Compound; Space group; Method; Result
Co2Ge3SbO12; Cmm2; r2SCAN+U; "unit cell volume 342.7 Å³; number of atoms in the cell 36; volume per atom 9.520 Å³"
rock-salt BaS; Fm-3m; PBE; "volume of the unit cell (Z = 4) 265.2 Å³; volume per atom 33.15 Å³"
Al8AsP3Sb4; R3m; SevenNet-0 (machine-learned potential); "unit cell volume (hexagonal axes) 1211 Å³; number of formula units Z 3"
CuAu2BiSe4; I-42m; PBEsol; conventional cell volume (16 atoms) 407.6 Å³
CsNi3In5; P6/mmm; r2SCAN+rVV10; "unit-cell volume 228.9 Å³; number of atoms in the cell 9"
Sc2AsPSe8; P1; r2SCAN+D3(BJ); volume of the unit cell (12 atoms) 303.8 Å³
Zr6CuGa; Pm-3; SevenNet-l3i5 (machine-learned potential); "cell volume V 163.0 Å³; number of atoms in the cell 8"
Mg3Sb; Pm-3m; r2SCAN; conventional cell volume (4 atoms) 89.44 Å³
Hf2Te; P4/nmm; rev-vdW-DF2; "volume of the conventional unit cell 142.4 Å³; number of atoms in the cell 6"
In2GaAlN2P2; P1; MACE-MPA-0 (machine-learned potential); "unit-cell volume 282.6 Å³; number of formula units Z 2"
NiPdO2; Pmmm; HSE06; "volume of the unit cell (Z = 1) 44.20 Å³; volume per atom 11.05 Å³"
Rb3DyCl6; P21/c; r2SCAN+rVV10; conventional cell volume (20 atoms) 659.8 Å³
chalcopyrite CuGaSe2; -; PBEsol; "cell volume V (Z = 4) 343.6 Å³; volume per atom 21.47 Å³"
VMoSiGe3; Cm; PBEsol; unit cell volume (24 atoms) 339.6 Å³
cubic PbTiO3; Pm-3m; vdW-DF2; cell volume V (Z = 1) 65.94 Å³
BaAs2S4; P1; r2SCAN+rVV10; unit cell volume (Z = 1) 189.4 Å³
Sr5Ag5Zn2; C2/m; r2SCAN; unit cell volume (Z = 2) 691.0 Å³
Li2Sn2S3; P-1; r2SCAN+rVV10; "unit cell volume 331.0 Å³; number of formula units Z 2; volume per atom 23.64 Å³"
Ag2CuAsS4; I-4; PBEsol; "volume of the unit cell 325.1 Å³; number of atoms in the cell 16; volume per atom 20.32 Å³"
BaZr2SnS6; Pmc21; r2SCAN; cell volume V (20 atoms) 495.8 Å³
ordered Sc0.2In0.8N; I4/m; r2SCAN; "unit-cell volume 247.8 Å³; number of atoms in the cell 20"
Y3O3TeCl; R3m; r2SCAN; cell volume V (hexagonal axes, Z = 6) 930.7 Å³
Mg6SnAl; P4/mmm; PBEsol; "unit-cell volume 170.8 Å³; number of atoms in the cell 8"
Ba2SrIn; P4/mmm; HSE06; "unit cell volume (Z = 1) 203.1 Å³; volume per atom 50.77 Å³"
GaBiS3; P21/m; r2SCAN; "volume of the unit cell (Z = 2) 242.7 Å³; volume per atom 24.27 Å³"
SbGaSe2Te; R3m; PBE+D3(BJ); "conventional cell volume (hexagonal axes) 377.4 Å³; number of atoms in the cell 15"
Mg2GeS3; P-3m1; r2SCAN; "unit cell volume 222.6 Å³; number of formula units Z 2"
V6GaSb; Pm-3; r2SCAN; cell volume V (Z = 1) 113.7 Å³
Te4Sb3AsBr4; Cm; r2SCAN+D3(BJ); volume of the conventional unit cell (24 atoms) 786.5 Å³
Ge2Si; I4/mmm; PBE; "unit-cell volume 112.3 Å³; number of atoms in the cell 6"
InGaAl2N4; Cm; PBEsol; "cell volume V 189.8 Å³; number of atoms in the cell 16"
FeThI5Br; P-1; r2SCAN+U; "volume of the unit cell 753.3 Å³; number of formula units Z 2"